Computed values

rhombohedral Ho2SiBr2 (space group R-3m) | r2SCAN+D4 (remark: 4f moments left out) | magnetic moment per atom 0.00 Bohr magnetons per atom
cubic MnMgF6 (space group Fm-3m), parallel spin configuration | GGA-PBEsol | magnetic moment per atom 0.38 Bohr magnetons per atom